Computed values

Nd2CoO4 [Fmmm, orthorhombic] by MACE-MPA-0 (machine-learned potential) (remark: not the ground state) → cell volume V 369.6 Å³, number of formula units Z 4
AgP2VSe6 [C2, monoclinic] by PBE+D3(BJ) → cell volume V 449.5 Å³, number of atoms in the cell 20, volume per atom 22.47 Å³
Ti3CN2 [Immm] by revTPSS → cell volume V 115.8 Å³, number of atoms in the cell 12
K2AuP [Cmcm, orthorhombic] by hybrid DFT (HSE06) → cell volume V (Z = 4) 459.0 Å³